When the (321) cubic InZr₃ surface in Pm3̄n is calculated with r²SCAN, the surface energy per unit area is 1.8 J m-2.
We ran r2SCAN+rVV10 with HSE06 band edges on F(Te) in tetragonal BeTe₄Zn₃ in I4̄2m (growth conditions giving the lowest defect formation energy) and found that its formation energy at the VBM for charge state +1 is 1.59 eV, its formation energy at the VBM for charge state 0 is 3.29 eV, its formation energy at the VBM for charge state -1 is 4.10 eV, its formation energy at the VBM for charge state -2 is 6.09 eV and its formation energy at the VBM for charge state -3 is 8.64 eV.
We ran HSE06 on C(N)–C(Si) in β-N₄Si₃ and found that its transition level ε(0/−) measured from the VBM is 2.24 eV, its transition level ε(0/−) measured down from the CBM is 3.54 eV, its transition level ε(−/3−) measured from the VBM is 4.71 eV and its transition level ε(−/3−) measured down from the CBM is 1.06 eV.
We ran r2SCAN+rVV10 on rhombohedral As₄La₈PS₃ in R3̄m and found that its imaginary part of the interband dielectric function at 3 eV is 6.0 and its imaginary part of the interband dielectric function at 5 eV is 7.3.